Calculated properties

DFT-r2SCAN predicts that Al₂Ni₂La [P-3m1, #164] has a cell volume V (5 atoms) of 95.20 Å³.